Computed values

Calculations on the tetragonal GaIn₄P₄As (100) surface (I-4m2) (4.1 Å slab) with PBEsol yield a valence band maximum below the vacuum level of 5.19 eV.